crystal, symmetry, functional, result
AgCuF3, Imma, DFT-r2SCAN, E above hull 24 meV atom⁻¹; crystal binding energy relative to isolated atoms 3.43 eV atom⁻¹; density of states at the Fermi level 0.21 per eV per atom; bare Sommerfeld coefficient 2.50 mJ/(mol K²); mass density 6.25 g/cm3
AgSb4, "P21/c, No. 14", r²SCAN+rVV10, E above hull 95 meV atom⁻¹; crystal binding energy relative to isolated atoms 2.77 eV atom⁻¹; density of states at the Fermi level 0.33 per eV per atom; bare Sommerfeld coefficient 3.85 mJ/(mol K²); mass density 6.73 g/cm3; DFT+SOC formation energy 0.095 eV atom⁻¹
B2Cr3Fe, "Fmm2, No. 42", DFT-r2SCAN, E above hull 98 meV atom⁻¹; crystal binding energy relative to isolated atoms 4.77 eV atom⁻¹; density of states at the Fermi level 0.59 per eV per atom; bare Sommerfeld coefficient 8.40 mJ/(mol K²); mass density 7.04 g/cm3
HfNbB2, Amm2, DFT-r2SCAN, E above hull 8 meV atom⁻¹; crystal binding energy relative to isolated atoms 7.12 eV atom⁻¹; density of states at the Fermi level 0.33 per eV per atom; bare Sommerfeld coefficient 3.12 mJ/(mol K²); mass density 10.03 g/cm3; DFT+SOC formation energy -0.826 eV atom⁻¹
FeGeMn4, "Cmmm, No. 65", DFT-r2SCAN, E above hull 26 meV atom⁻¹; crystal binding energy relative to isolated atoms 3.66 eV atom⁻¹; density of states at the Fermi level 0.57 per eV per atom; bare Sommerfeld coefficient 8.10 mJ/(mol K²); mass density 7.22 g/cm3
La4PdSn8, "Pmm2, No. 25", DFT-r2SCAN, E above hull 20 meV atom⁻¹; crystal binding energy relative to isolated atoms 4.28 eV atom⁻¹; density of states at the Fermi level 0.37 per eV per atom; bare Sommerfeld coefficient 11.4 mJ/(mol K²); mass density 7.17 g/cm3; DFT+SOC formation energy -0.754 eV atom⁻¹
MnPd8V2, "C2/m, No. 12", DFT-r2SCAN, E above hull 28 meV atom⁻¹; crystal binding energy relative to isolated atoms 4.43 eV atom⁻¹; density of states at the Fermi level 0.62 per eV per atom; bare Sommerfeld coefficient 15.9 mJ/(mol K²); mass density 10.35 g/cm3
Co4MnTi5, "P4/mmm, No. 123", DFT-r2SCAN, E above hull 0.0 meV atom⁻¹; crystal binding energy relative to isolated atoms 4.92 eV atom⁻¹; density of states at the Fermi level 0.49 per eV per atom; bare Sommerfeld coefficient 11.6 mJ/(mol K²); mass density 6.66 g/cm3
Sc3RhGaAl2Ge2, Amm2, DFT-r2SCAN, E above hull 0.0 meV atom⁻¹; crystal binding energy relative to isolated atoms 4.83 eV atom⁻¹; density of states at the Fermi level 0.29 per eV per atom; bare Sommerfeld coefficient 6.12 mJ/(mol K²); mass density 5.41 g/cm3
ReZr2, "P42/mnm, No. 136", DFT-r2SCAN, E above hull 105 meV atom⁻¹; crystal binding energy relative to isolated atoms 6.44 eV atom⁻¹; density of states at the Fermi level 0.92 per eV per atom; bare Sommerfeld coefficient 6.48 mJ/(mol K²); mass density 10.4 g/cm3; DFT+SOC formation energy -0.127 eV atom⁻¹
Ba7AuSb2O2, I4/mmm, r²SCAN+rVV10, E above hull 49 meV atom⁻¹; crystal binding energy relative to isolated atoms 4.17 eV atom⁻¹; density of states at the Fermi level 0.10 per eV per atom; bare Sommerfeld coefficient 2.9 mJ/(mol K²); mass density 5.91 g/cm3; DFT+SOC formation energy -1.615 eV atom⁻¹
Cu6Ge2Mg, "P4/mmm, No. 123", DFT-r2SCAN, E above hull 100 meV atom⁻¹; crystal binding energy relative to isolated atoms 3.62 eV atom⁻¹; density of states at the Fermi level 0.28 per eV per atom; bare Sommerfeld coefficient 5.94 mJ/(mol K²); mass density 7.20 g/cm3
YUAsO, P4/nmm, DFT-r2SCAN, E above hull 439 meV atom⁻¹; crystal binding energy relative to isolated atoms 5.70 eV atom⁻¹; density of states at the Fermi level 0.59 per eV per atom; bare Sommerfeld coefficient 5.52 mJ/(mol K²); mass density 8.55 g/cm3; DFT+SOC formation energy -1.870 eV atom⁻¹
RuRh5Pd2, I4/mmm, DFT-r2SCAN, E above hull 45 meV atom⁻¹; crystal binding energy relative to isolated atoms 5.17 eV atom⁻¹; density of states at the Fermi level 1.24 per eV per atom; bare Sommerfeld coefficient 23.44 mJ/(mol K²); mass density 12.29 g/cm3
Cs8Ga11, "R-3c, No. 167", DFT-r2SCAN, E above hull 0.0 meV atom⁻¹; crystal binding energy relative to isolated atoms 2.15 eV atom⁻¹; density of states at the Fermi level 0.02 per eV per atom; bare Sommerfeld coefficient 1.0 mJ/(mol K²); mass density 4.13 g/cm3
Ag2AlSe4Sn, "I-4, No. 82", r²SCAN+rVV10, E above hull 106 meV atom⁻¹; crystal binding energy relative to isolated atoms 3.47 eV atom⁻¹; density of states at the Fermi level 0.33 per eV per atom; bare Sommerfeld coefficient 6.16 mJ/(mol K²); mass density 5.23 g/cm3; DFT+SOC formation energy -0.425 eV atom⁻¹
Cr2Se4Ti, "C2/m, No. 12", DFT-r2SCAN, E above hull 0.0 meV atom⁻¹; crystal binding energy relative to isolated atoms 4.12 eV atom⁻¹; density of states at the Fermi level 0.11 per eV per atom; bare Sommerfeld coefficient 1.82 mJ/(mol K²); mass density 5.46 g/cm3
BaMg2Au2Ga2, R-3m, DFT-r2SCAN, E above hull 29 meV atom⁻¹; crystal binding energy relative to isolated atoms 3.14 eV atom⁻¹; density of states at the Fermi level 0.58 per eV per atom; bare Sommerfeld coefficient 9.66 mJ/(mol K²); mass density 7.35 g/cm3; DFT+SOC formation energy -0.591 eV atom⁻¹
Mo9NiSi6, "I-42m, No. 121", DFT-r2SCAN, E above hull 41 meV atom⁻¹; crystal binding energy relative to isolated atoms 5.59 eV atom⁻¹; density of states at the Fermi level 0.52 per eV per atom; bare Sommerfeld coefficient 19.5 mJ/(mol K²); mass density 8.13 g/cm3
AlGeRu2, "P4/mmm, No. 123", DFT-r2SCAN, E above hull 2 meV atom⁻¹; crystal binding energy relative to isolated atoms 5.53 eV atom⁻¹; density of states at the Fermi level 0.42 per eV per atom; bare Sommerfeld coefficient 3.92 mJ/(mol K²); mass density 9.44 g/cm3
Ge4Hf2Ni4Ti, "Immm, No. 71", DFT-r2SCAN, E above hull 36 meV atom⁻¹; crystal binding energy relative to isolated atoms 5.34 eV atom⁻¹; density of states at the Fermi level 0.28 per eV per atom; bare Sommerfeld coefficient 7.2 mJ/(mol K²); mass density 9.75 g/cm3; DFT+SOC formation energy -0.654 eV atom⁻¹
Cs3Pa2Se5F2, I4/mmm, r²SCAN+rVV10, E above hull 34 meV atom⁻¹; crystal binding energy relative to isolated atoms 4.74 eV atom⁻¹; density of states at the Fermi level 0.93 per eV per atom; bare Sommerfeld coefficient 26.3 mJ/(mol K²); mass density 5.31 g/cm3; DFT+SOC formation energy -2.132 eV atom⁻¹
Mg4In3Bi2, P-1, r²SCAN+rVV10, E above hull 127 meV atom⁻¹; crystal binding energy relative to isolated atoms 2.34 eV atom⁻¹; density of states at the Fermi level 0.39 per eV per atom; bare Sommerfeld coefficient 8.28 mJ/(mol K²); mass density 6.38 g/cm3; DFT+SOC formation energy -0.071 eV atom⁻¹
Mo2Ta5, "C2/m, No. 12", DFT-r2SCAN, E above hull 42 meV atom⁻¹; crystal binding energy relative to isolated atoms 7.39 eV atom⁻¹; density of states at the Fermi level 0.87 per eV per atom; bare Sommerfeld coefficient 14.28 mJ/(mol K²); mass density 15.06 g/cm3; DFT+SOC formation energy -0.104 eV atom⁻¹